Computed values

Calculations on Er11Au3 [P21/m] with r²SCAN yield a unit cell volume (28 atoms) of 761.6 Å³ and a volume per atom of 27.20 Å³.